Calculated properties

Al2SiTe (I-42d, No. 122) / derived from HSE06, and from the study of doping limits (r2SCAN, against HSE06's band edges) / span between the two doping limits: 1.05 eV